Computed values

As2 Ca1 P1 (P-1) by r²SCAN → volume of the unit cell (Z = 2) 179.4 Å³, volume per atom 22.42 Å³
NbAgAu (P4/nmm) by r²SCAN → volume of the unit cell (Z = 2) 105.0 Å³
Al3 As4 Ga2 In1 Sb2 (Cm) by SOGGA → volume of the unit cell 609.2 Å³, number of atoms in the cell 24
CrFe3As4 (chromium iron arsenide) (Pm) by r²SCAN → volume of the unit cell 118.9 Å³, number of formula units Z 1
Re3N (rhenium nitride) (P-6m2) by HISS → volume of the unit cell 47.63 Å³, number of atoms in the cell 4
Ge1 Ru2 Si1 (P21) by PET-OMat-S (machine-learned potential) → volume of the unit cell 111.6 Å³, number of formula units Z 2
HfWO4 (P21/c) by LDA → volume of the unit cell (12 atoms) 138.9 Å³, volume per atom 11.57 Å³
C1 N3 Ti4 (Pm-3m) by GFN1-xTB (tight binding) → volume of the unit cell (8 atoms) 74.85 Å³
Pt-Ag-Cu compound PtAg2Cu (Cmmm) by HSE → volume of the unit cell 125.2 Å³, number of atoms in the cell 8
Mn-Co-Pb compound Mn4CoPb2 (I4/mcm) by r²SCAN → volume of the unit cell (28 atoms) 528.6 Å³, volume per atom 18.88 Å³
Cd6 S2 Se3 Te1 (P3m1) by Stillinger-Weber (force field) → volume of the unit cell 331.7 Å³, number of formula units Z 1
Hf-Sn compound Hf5Sn3 (P63/mcm) by PET-MAD (a learned potential that was trained on r²SCAN), at its own relaxed structure and not DFT's → volume of the unit cell (Z = 2) 348.6 Å³
high-temperature hexagonal CsCuCl3 by r²SCAN → volume of the unit cell 266.9 Å³, number of formula units Z 2
AlB3SbAs3 (Pm) by r²SCAN → volume of the unit cell (8 atoms) 135.8 Å³
CdZnS2 (cadmium zinc sulfide) (Pmn21) by PET-OMAD-S (machine-learned potential) → volume of the unit cell 174.5 Å³, number of formula units Z 2
wurtzite-derived Mg2PN3 by r²SCAN+rVV10 → volume of the unit cell 257.5 Å³, number of formula units Z 4
TaVN (tantalum vanadium nitride) (P3m1) by PET-OMat-S (machine-learned potential) → volume of the unit cell 36.52 Å³, number of atoms in the cell 3, volume per atom 12.17 Å³
ZrTi2N3 (zirconium titanium nitride) (P4/nmm) by PET-OMat-S (machine-learned potential) → volume of the unit cell (Z = 2) 127.0 Å³
ordered Sr0.5Ca0.5S (P4/mmm) by GGA-PBEsol → volume of the unit cell (4 atoms) 98.38 Å³
Sr-Pt-Pd compound Sr4Pt2Pd (R-3m) by HSE → volume of the unit cell (hexagonal axes, Z = 3) 605.4 Å³
L12 TaRh3 (Pm-3m) by HSEsol → volume of the unit cell (Z = 1) 55.80 Å³
SrNd2B15H2 (I4/mmm) by r²SCAN → volume of the unit cell (Z = 4) 809.6 Å³, volume per atom 10.12 Å³
C1 Ge2 Sn1 (Pmm2) by SevenNet-l3i5 (machine-learned potential) (remark: doubtful: it relaxed to a cell whose proportions differ from the given one's by over 8%) → volume of the unit cell 79.72 Å³, number of formula units Z 1
AlNiP (aluminum nickel phosphide) (I4/mmm) by r²SCAN+rVV10 → volume of the unit cell (Z = 4) 156.2 Å³